DFT results

TaW$_{2}$TiSi$_{4}$ (Pmm2) was studied in DFT-r2SCAN, where its unit cell volume equals 121.1 Å³, its number of atoms in the cell equals 8 and its volume per atom equals 15.13 Å³.

Within EAM (force field), PtCuAl (P3m1) (remark: doubtful: it relaxed to a cell whose proportions differ from the given one's by over 8%) is found to have a unit cell volume (Z = 1) of 41.97 Å³ and a volume per atom of 13.99 Å³.

Within BEEF-vdW, ZnAu$_{2}$GeTe$_{4}$ (I$\bar{4}$) is found to have a conventional cell volume (Z = 2) of 509.1 Å³.

CuAc$_{2}$O$_{4}$ (I4/mmm) was studied in DFT-r2SCAN, where its unit cell volume equals 204.0 Å³ and its number of atoms in the cell equals 14.

Within DFT-r2SCAN, Mo$_{3}$Mg$_{2}$O$_{8}$ (P6$_{3}$mc) (remark: doubtful: the cells may differ in a second way, such as a distortion that only some of them made, so their differences needn't come from the stated change) is found to have a volume of the conventional unit cell of 296.2 Å³, a number of atoms in the cell of 26 and a volume per atom of 11.39 Å³.

Within DFT-PBEsol, Cs2SnF6 (Fm-3m) is found to have a unit cell volume of 761.9 Å³ and a number of atoms in the cell of 36.

Al$_{3}$PtTiTa (P6$_{3}$mc) was studied in BLYP, where its unit cell volume equals 194.2 Å³ and its number of atoms in the cell equals 12.

Y$_{3}$SbSe$_{6}$ (P2$_{1}$/m) was studied in r2SCAN+rVV10, where its cell volume equals 580.4 Å³ and its number of formula units Z equals 2.

ZnSiSe (P3m1) was studied in DFT-PBEsol, where its cell volume equals 53.52 Å³, its number of formula units Z equals 1 and its volume per atom equals 17.84 Å³.

ZnCdSiTe$_{4}$ (I$\bar{4}$) was studied in DFT-r2SCAN, where its unit-cell volume equals 441.1 Å³ and its number of formula units Z equals 2.

In$_{5}$Ag$_{8}$Ni (Amm2) was studied in MACE-MPA-0 (machine-learned potential), where its unit cell volume (28 atoms) equals 537.1 Å³.

Cs3Mg3BrCl8 (Cm) was studied in DFT-r2SCAN, where its conventional cell volume (30 atoms) equals 839.2 Å³ and its volume per atom equals 27.97 Å³.

Within DFT-r2SCAN, Pd$_{6}$FeLi$_{5}$ (Immm) is found to have a conventional cell volume of 314.9 Å³ and a number of formula units Z of 2.

PbPu (Cmmm) was studied in DFT-r2SCAN, where its unit-cell volume equals 112.8 Å³, its number of formula units Z equals 2 and its volume per atom equals 28.21 Å³.

Within DFT-r2SCAN, Ti$_{2}$GaNi$_{4}$Li$_{5}$O$_{12}$ (C2) is found to have a volume of the unit cell (48 atoms) of 421.9 Å³ and a volume per atom of 8.790 Å³.

Within MACE-MPA-0 (machine-learned potential), AlSc$_{4}$N$_{5}$ (R$\bar{3}$m) is found to have a unit cell volume (hexagonal axes, 30 atoms) of 326.9 Å³.

Hf5Cd (P4/mmm) was studied in DFT-r2SCAN, where its unit-cell volume (6 atoms) equals 132.1 Å³.

Rb4Sc15S21 (Cm) was studied in r2SCAN+rVV10, where its cell volume (Z = 2) equals 1770 Å³.

Within rVV10, hexagonal niobium diboride is found to have a unit cell volume of 28.10 Å³ and a number of formula units Z of 1.

Al$_{2}$GaScN$_{4}$ (P3m1) was studied in MACE-MPA-0 (machine-learned potential), where its conventional cell volume equals 94.40 Å³, its number of atoms in the cell equals 8 and its volume per atom equals 11.80 Å³.

tellurium (Pm$\bar{3}$m) was studied in DFT-r2SCAN, where its volume of the unit cell (1 atom) equals 32.35 Å³.

Within optB88-vdW, RbBr$_{2}$ (I4/mmm) is found to have a unit-cell volume (12 atoms) of 467.3 Å³.

In$_{4}$NP$_{2}$As (Pm) was studied in DFT-PBEsol, where its cell volume equals 185.0 Å³, its number of formula units Z equals 1 and its volume per atom equals 23.13 Å³.

Mo$_{2}$NpK$_{3}$O$_{10}$ (P$\bar{1}$) was studied in DFT-r2SCAN, where its unit cell volume (32 atoms) equals 565.1 Å³.